Crystal & Symmetry & Functional & Result \\
\hline
Sc2MgAg & Fm-3m, No. 225 & r2SCAN meta-GGA & imaginary dielectric function ε2 (interband only) at 3 eV 8.7; imaginary dielectric function ε2 (interband only) at 5 eV 7.7 \\
K3Ag2Cl6 & I4/mmm & r2SCAN+rVV10 & imaginary dielectric function ε2 (interband only) at 3 eV 0.01; imaginary dielectric function ε2 (interband only) at 5 eV 1.2 \\
PtAg6Au8 & R-3, No. 148 & r2SCAN meta-GGA & imaginary dielectric function ε2 (interband only) at 3 eV 8.1; imaginary dielectric function ε2 (interband only) at 5 eV 3.8 \\
Ca5Au4Zn & P4/mmm, No. 123 & r2SCAN meta-GGA & imaginary dielectric function ε2 (interband only) at 3 eV 6.1; imaginary dielectric function ε2 (interband only) at 5 eV 5.2 \\
AgGaAl2 & P4/mmm & r2SCAN meta-GGA & imaginary dielectric function ε2 (interband only) at 0.5 eV 105; imaginary dielectric function ε2 (interband only) at 0.75 eV 41; imaginary dielectric function ε2 (interband only) at 1 eV 50; imaginary dielectric function ε2 (interband only) at 1.25 eV 69; imaginary dielectric function ε2 (interband only) at 1.5 eV 44; imaginary dielectric function ε2 (interband only) at 2 eV 24 \\
SrLa2InO & P4/mmm, No. 123 & r2SCAN+rVV10 & imaginary dielectric function ε2 (interband only) at 3 eV 6.6; imaginary dielectric function ε2 (interband only) at 5 eV 5.7 \\
Ca5(PO4)3 & P63/m & r2SCAN meta-GGA & imaginary dielectric function ε2 (interband only) at 0.5 eV 0.00; imaginary dielectric function ε2 (interband only) at 0.75 eV 0.00; imaginary dielectric function ε2 (interband only) at 1 eV 0.00; imaginary dielectric function ε2 (interband only) at 1.25 eV 0.00; imaginary dielectric function ε2 (interband only) at 1.5 eV 0.00; imaginary dielectric function ε2 (interband only) at 2 eV 0.00 \\
Zr2Mo & C2/m, No. 12 & r2SCAN meta-GGA & imaginary dielectric function ε2 (interband only) at 3 eV 21; imaginary dielectric function ε2 (interband only) at 5 eV 10 \\
Mg4RhPd2Au & R-3m, No. 166 & r2SCAN meta-GGA & imaginary dielectric function ε2 (interband only) at 3 eV 7.6; imaginary dielectric function ε2 (interband only) at 5 eV 3.3 \\
RhPdPtSn & Pmmm & r2SCAN meta-GGA & imaginary dielectric function ε2 (interband only) at 0.5 eV 22; imaginary dielectric function ε2 (interband only) at 0.75 eV 32; imaginary dielectric function ε2 (interband only) at 1 eV 43; imaginary dielectric function ε2 (interband only) at 1.25 eV 50; imaginary dielectric function ε2 (interband only) at 1.5 eV 44; imaginary dielectric function ε2 (interband only) at 2 eV 28 \\
CoNi6Rh & P4/mmm, No. 123 & r2SCAN meta-GGA & imaginary dielectric function ε2 (interband only) at 3 eV 13; imaginary dielectric function ε2 (interband only) at 5 eV 4.4 \\
La2Ir3CuSn4 & P-4m2, No. 115 & r2SCAN meta-GGA & imaginary dielectric function ε2 (interband only) at 0.5 eV 73; imaginary dielectric function ε2 (interband only) at 0.75 eV 56; imaginary dielectric function ε2 (interband only) at 1 eV 34; imaginary dielectric function ε2 (interband only) at 1.25 eV 26; imaginary dielectric function ε2 (interband only) at 1.5 eV 15; imaginary dielectric function ε2 (interband only) at 2 eV 13 \\
ScRhGa5 & P4/mmm & r2SCAN meta-GGA & imaginary dielectric function ε2 (interband only) at 0.5 eV 39; imaginary dielectric function ε2 (interband only) at 0.75 eV 31; imaginary dielectric function ε2 (interband only) at 1 eV 31; imaginary dielectric function ε2 (interband only) at 1.25 eV 24; imaginary dielectric function ε2 (interband only) at 1.5 eV 21; imaginary dielectric function ε2 (interband only) at 2 eV 24 \\
HfNi4Ga3 & P4/mmm & r2SCAN meta-GGA & imaginary dielectric function ε2 (interband only) at 3 eV 13; imaginary dielectric function ε2 (interband only) at 5 eV 11 \\
NiRh2Zn & I-4m2, No. 119 & r2SCAN meta-GGA & imaginary dielectric function ε2 (interband only) at 3 eV 13; imaginary dielectric function ε2 (interband only) at 5 eV 5.4 \\
Mg3Ti2TaN6 & C2/m, No. 12 & r2SCAN meta-GGA & imaginary dielectric function ε2 (interband only) at 3 eV 12; imaginary dielectric function ε2 (interband only) at 5 eV 5.1 \\
TiNbB4 & Immm, No. 71 & r2SCAN meta-GGA & imaginary dielectric function ε2 (interband only) at 3 eV 13; imaginary dielectric function ε2 (interband only) at 5 eV 9.9 \\
ordered SnTe0.75Se0.25 & Cmmm, No. 65 & r2SCAN+rVV10 & imaginary dielectric function ε2 (interband only) at 3 eV 16; imaginary dielectric function ε2 (interband only) at 5 eV 2.5 \\
Ca8Pd2Au3 & Cmmm & r2SCAN meta-GGA & imaginary dielectric function ε2 (interband only) at 3 eV 3.1; imaginary dielectric function ε2 (interband only) at 5 eV 3.9 \\
YAuGa3 & I-4m2, No. 119 & r2SCAN meta-GGA & imaginary dielectric function ε2 (interband only) at 3 eV 19; imaginary dielectric function ε2 (interband only) at 5 eV 7.9 \\
Ta4AlC2 & Cmcm & r2SCAN meta-GGA & imaginary dielectric function ε2 (interband only) at 3 eV 15; imaginary dielectric function ε2 (interband only) at 5 eV 11 \\
Ti4AgN2 & Cmcm, No. 63 & r2SCAN meta-GGA & imaginary dielectric function ε2 (interband only) at 3 eV 13; imaginary dielectric function ε2 (interband only) at 5 eV 7.3 \\
Y5RuZn4 & P4/mmm, No. 123 & r2SCAN meta-GGA & imaginary dielectric function ε2 (interband only) at 0.5 eV 31; imaginary dielectric function ε2 (interband only) at 0.75 eV 18; imaginary dielectric function ε2 (interband only) at 1 eV 23; imaginary dielectric function ε2 (interband only) at 1.25 eV 15; imaginary dielectric function ε2 (interband only) at 1.5 eV 18; imaginary dielectric function ε2 (interband only) at 2 eV 17 \\
Y6In2BO & Fm-3m, No. 225 & r2SCAN meta-GGA & imaginary dielectric function ε2 (interband only) at 0.5 eV 0.00; imaginary dielectric function ε2 (interband only) at 0.75 eV 1.7; imaginary dielectric function ε2 (interband only) at 1 eV 18; imaginary dielectric function ε2 (interband only) at 1.25 eV 31; imaginary dielectric function ε2 (interband only) at 1.5 eV 23; imaginary dielectric function ε2 (interband only) at 2 eV 17 \\